compound, space group, method, result
Ba3SiN3, "R-3, #148", r²SCAN, "cell volume V (hexagonal axes, Z = 6) 934.6 Å³; volume per atom 22.25 Å³"
InGa2AlSb4, "R3m, #160", PET-MAD-S 1.6 (machine-learned potential), volume of the unit cell (hexagonal axes) 733.7 Å³; number of formula units Z 3; volume per atom 30.57 Å³
Ge2SiN4, Fd-3m, PBEsol, unit-cell volume (Z = 8) 526.1 Å³
CaNb6Ga, "Pm-3, #200", r²SCAN, volume of the unit cell 148.6 Å³; number of atoms in the cell 8; volume per atom 18.57 Å³
ScLiS2, "P3m1, #156", HISS+SOC, cell volume V (4 atoms) 77.68 Å³
VMnSi, "Pnma, #62", r²SCAN, cell volume (Z = 4) 152.6 Å³
MgTiV2N4, "Pnnm, #58", r²SCAN, unit cell volume (16 atoms) 142.4 Å³
MgAg2Zn6, "C2/m, #12", SevenNet-0 (machine-learned potential), cell volume V (Z = 2) 296.3 Å³